Computed values

monoclinic HfO2, complex of F replacing O and Ba replacing Hf
functional: r²SCAN
remark: the host may rearrange around Ba_Hf–F_O(+2); a lower state of Ba_Hf–F_O(+2) may be missing; the host may rearrange around Ba_Hf–F_O(+1)
(2+/+) double donor level above the valence band: -0.10 eV

zinc-blende Si0.5Ge0.5, vacancy on the Ge sublattice, atomically ordered alloy
functional: HSE
remark: v_Ge(-2) can rearrange into a lower defect; v_Ge(-3) can rearrange into a lower defect
(2−/3−) triple acceptor level above the valence band: 1.03 eV
(2−/3−) triple acceptor level below the conduction band: 0.06 eV

beta-Ga2O3 (space group C2/m), Fe on Ga's site next to S on O's site
functional: r²SCAN
remark: Fe_Ga–S_O(+4) may not be converged
(4+/2+) transition level above the valence band: 0.30 eV

Mg2GaSbN4 (space group Pmn2_1), Zn replacing Ga
functional: r2SCAN with HSE06 band edges
(0/−) acceptor level above the valence band: 0.97 eV
(0/−) acceptor level below the conduction band: 1.67 eV

Lu3B5O12 (space group Pmna), Ge replacing B, Wyck. 4h, x/a = 0, y/b = 0.46, z/c = 0.15
functional: r2SCAN with HSE06 band edges
remark: further charges may be stable
(+/−) transition level above the valence band: 5.07 eV
(+/−) transition level below the conduction band: 2.10 eV

CuP2Se (space group Pbca), Sb replacing Se
functional: r2SCAN+rVV10 with HSE06 band edges
remark: further charges may be stable
(0/−) acceptor level above the valence band: 0.06 eV
(0/−) acceptor level below the conduction band: 1.40 eV

La2O2Se (space group P-3m1), Mg replacing La
functional: r2SCAN with HSE06 band edges
remark: further charges may be stable
(0/−) acceptor level above the valence band: 0.56 eV
(0/−) acceptor level below the conduction band: 2.82 eV

In2GeSe (space group I-42d), B on Ge's site
functional: HSE
(0/−) acceptor level above the valence band: 0.04 eV
(0/−) acceptor level below the conduction band: 0.45 eV